OsPtAl2 in P4/mmm (spin-orbit: if heavy) was studied in the Boltzmann equation for a metal (r²SCAN, scaled by Ziman's formula, with PBEsol's spin-orbit correction), where its r2SCAN Ziman electron-phonon resistivity at 77 K, SOC-corrected where applicable equals 0.56 μΩ-cm.